First-principles data

Within r2SCAN+rVV10, ZrY2Rb2Se6 (space group C2/m, No. 12) is found to have an energy above hull (E_hull) of 2 meV per atom, a cohesive energy E_c of 4.87 eV atom⁻¹ and a volumetric mass density of 4.42 g/cm3.
Mn5Zn4Te3O18 (space group C2/c, No. 15) was studied in r2SCAN+U, where its energy above hull (E_hull) equals 24 meV per atom, its volumetric mass density equals 5.64 g/cm3 and its formation energy per atom including spin-orbit coupling equals -1.673 eV atom⁻¹.
C12H12CdCl2N2O2 (space group P-1) was studied in r2SCAN+rVV10, where its energy above hull (E_hull) equals 215 meV per atom, its cohesive energy E_c equals 4.78 eV atom⁻¹ and its volumetric mass density equals 2.24 g/cm3.
SrLa4Si3O13 (space group P63) was studied in DFT-r2SCAN, where its energy above hull (E_hull) equals 0.0 meV per atom, its cohesive energy E_c equals 6.82 eV atom⁻¹ and its volumetric mass density equals 5.25 g/cm3.
Within DFT-r2SCAN, Na6O5PBr (space group F-43m, No. 216) is found to have an energy above hull (E_hull) of 18 meV per atom, a cohesive energy E_c of 3.99 eV atom⁻¹ and a volumetric mass density of 2.65 g/cm3.
Within r2SCAN+rVV10, AgNaRb2Se2 (space group Ibam, No. 72) is found to have an energy above hull (E_hull) of 13 meV per atom, a cohesive energy E_c of 2.94 eV atom⁻¹ and a volumetric mass density of 4.43 g/cm3.
KNaMn2Cl6 (space group C2/c) was studied in r2SCAN+U+rVV10, where its energy above hull (E_hull) equals 87 meV per atom and its volumetric mass density equals 2.28 g/cm3.
Within DFT-r2SCAN, Li4VN3 (space group Ibca) is found to have an energy above hull (E_hull) of 0.0 meV per atom, a cohesive energy E_c of 4.16 eV atom⁻¹ and a volumetric mass density of 2.67 g/cm3.
Within r2SCAN+rVV10, C14H9BrOS (space group P21, No. 4) is found to have an energy above hull (E_hull) of 211 meV per atom, a cohesive energy E_c of 5.27 eV atom⁻¹ and a volumetric mass density of 1.87 g/cm3.
Within r2SCAN+rVV10, Bi2SmRb3Te6 (space group C2/m, No. 12) (remark: 4f levels left out) is found to have an energy above hull (E_hull) of 5 meV per atom and a volumetric mass density of 5.76 g/cm3.
Within r2SCAN+U, WInNaF6 (space group P-31c, No. 163) is found to have an energy above hull (E_hull) of 131 meV per atom and a volumetric mass density of 4.41 g/cm3.
Within r2SCAN+rVV10, C5H4NO3PSn (space group P21/c) is found to have an energy above hull (E_hull) of 174 meV per atom, a cohesive energy E_c of 5.18 eV atom⁻¹, a volumetric mass density of 2.48 g/cm3 and a formation energy per atom including spin-orbit coupling of -0.628 eV atom⁻¹.
Within r2SCAN+U, TiVO3 (space group R-3) is found to have an energy above hull (E_hull) of 0.0 meV per atom and a volumetric mass density of 4.65 g/cm3.
Within r2SCAN+rVV10, Ba5As2OS (space group Cmc21) is found to have an energy above hull (E_hull) of 36 meV per atom, a cohesive energy E_c of 4.49 eV atom⁻¹ and a volumetric mass density of 5.03 g/cm3.
Within DFT-r2SCAN, Cr3MnNa3Se8 (space group R-3m, No. 166) is found to have an energy above hull (E_hull) of 0.0 meV per atom, a cohesive energy E_c of 3.50 eV atom⁻¹ and a volumetric mass density of 4.63 g/cm3.
Within r2SCAN+U+rVV10, NiS2O8 (space group C2/m, No. 12) is found to have an energy above hull (E_hull) of 189 meV per atom and a volumetric mass density of 3.10 g/cm3.
C14H18N2O4S (space group P-1) was studied in r2SCAN+rVV10, where its energy above hull (E_hull) equals 224 meV per atom, its cohesive energy E_c equals 4.69 eV atom⁻¹ and its volumetric mass density equals 1.52 g/cm3.
C12H12BrNO5 (space group P21, No. 4) was studied in r2SCAN+rVV10, where its energy above hull (E_hull) equals 368 meV per atom, its cohesive energy E_c equals 4.78 eV atom⁻¹ and its volumetric mass density equals 1.77 g/cm3.
NiLiNa3SeO6 (space group C2, No. 5) was studied in r2SCAN+U, where its energy above hull (E_hull) equals 19 meV per atom and its volumetric mass density equals 4.26 g/cm3.
PbYF7 (space group P21) was studied in DFT-r2SCAN, where its energy above hull (E_hull) equals 5 meV per atom, its cohesive energy E_c equals 4.60 eV atom⁻¹, its volumetric mass density equals 5.10 g/cm3 and its formation energy per atom including spin-orbit coupling equals -3.112 eV atom⁻¹.
Within DFT-r2SCAN, Cs3CaF7 (space group Cm) is found to have an energy above hull (E_hull) of 91 meV per atom, a cohesive energy E_c of 3.66 eV atom⁻¹ and a volumetric mass density of 3.62 g/cm3.
Within r2SCAN+rVV10, PtPbO4 (space group C2/m, No. 12) is found to have an energy above hull (E_hull) of 100 meV per atom, a cohesive energy E_c of 4.24 eV atom⁻¹, a volumetric mass density of 10.4 g/cm3 and a formation energy per atom including spin-orbit coupling of -0.780 eV atom⁻¹.
Within r2SCAN+U, UCuCl5 (space group C2/c, No. 15) is found to have an energy above hull (E_hull) of 30 meV per atom and a volumetric mass density of 3.76 g/cm3.
Zn6K2O7 (space group P42/mnm, No. 136) was studied in DFT-r2SCAN, where its energy above hull (E_hull) equals 6 meV per atom, its cohesive energy E_c equals 3.63 eV atom⁻¹ and its volumetric mass density equals 4.98 g/cm3.
K3Ir2O6 (space group R-3) was studied in DFT-r2SCAN, where its energy above hull (E_hull) equals 0.0 meV per atom, its cohesive energy E_c equals 4.36 eV atom⁻¹, its volumetric mass density equals 5.55 g/cm3 and its formation energy per atom including spin-orbit coupling equals -1.299 eV atom⁻¹.
ScCe2Rb3S6 (space group C2/m, No. 12) was studied in r2SCAN+rVV10, where its energy above hull (E_hull) equals 22 meV per atom, its cohesive energy E_c equals 4.89 eV atom⁻¹ and its volumetric mass density equals 3.86 g/cm3.
Within DFT-r2SCAN, Ag2BiSbS4 (space group Imma) is found to have an energy above hull (E_hull) of 46 meV per atom, a cohesive energy E_c of 3.05 eV atom⁻¹, a volumetric mass density of 6.41 g/cm3 and a formation energy per atom including spin-orbit coupling of -0.205 eV atom⁻¹.
KCdCO3F (space group P-6c2, No. 188) was studied in DFT-r2SCAN, where its energy above hull (E_hull) equals 0.0 meV per atom, its cohesive energy E_c equals 4.64 eV atom⁻¹ and its volumetric mass density equals 3.78 g/cm3.
NbMnCaSrO6 (space group I-4m2, No. 119) was studied in r2SCAN+U, where its energy above hull (E_hull) equals 60 meV per atom and its volumetric mass density equals 5.00 g/cm3.
MnPmCsBr6 (space group P312, No. 149) was studied in r2SCAN+U+rVV10 (remark: 4f levels left out), where its energy above hull (E_hull) equals 66 meV per atom, its volumetric mass density equals 3.80 g/cm3 and its total moment (4f moments not included) equals 5 μB per formula unit.
Within r2SCAN+rVV10, C16H30Al2N2O2 (space group P-1, No. 2) is found to have an energy above hull (E_hull) of 193 meV per atom, a cohesive energy E_c of 4.42 eV atom⁻¹ and a volumetric mass density of 1.27 g/cm3.
Within DFT-r2SCAN, Cr5ZnS8 (space group I-4m2, No. 119) is found to have an energy above hull (E_hull) of 19 meV per atom, a cohesive energy E_c of 4.07 eV atom⁻¹ and a volumetric mass density of 3.83 g/cm3.